CuTe(001) [Pmmn] on top of GeO2(100) [P4_2/mnm] by r2SCAN+rVV10 → closest atomic contact across the interface 3.32 Å, potential step due to the interface dipole -1.17 eV
CaFeV(P2O7)2 (space group P1, triclinic) by r2SCAN+U shifted to the HSE06 gap → refractive index extrapolated to infinite wavelength 1.71, high-frequency dielectric constant 2.91, refractive index at a wavelength of 589 nm 1.76, static electronic birefringence 0.052, Δn(589 nm) 0.073, direct absorption onset at α = 1 μm⁻¹ 2.38 eV
CsRbGeBr4 (space group I4mm, tetragonal) by PBEsol → wavenumber of the lowest-lying optical phonon at the Brillouin zone centre (negative if imaginary) 29.43 cm^-1
NbVO5 (space group Cc), +1% uniaxial strain along [010] by LAK (remark: doubtful) → electron band mass 1.99 m₀